When SnGeTe2 (Cm, No. 8) is calculated with r2SCAN, the calculated band gap is 0.56 eV. Experiment gives Sc2S3 (Fddd) a band gap of 2.8 eV. We ran vdW-DF3-opt1 on scandium(III) sulfide (Sc2S3) (Fddd, No. 70) and found that its calculated band gap is 0.99 eV. We ran PBEsol on a (010)-oriented surface of Sr2PtZn (Amm2, No. 38) (d_slab = 6.7 Å) and found that its calculated band gap is 0.00 eV. When Cu4TiTe4 (P-43m, No. 215) is calculated with DD-r²SCANH with spin-orbit coupling, the calculated band gap is 1.51 eV.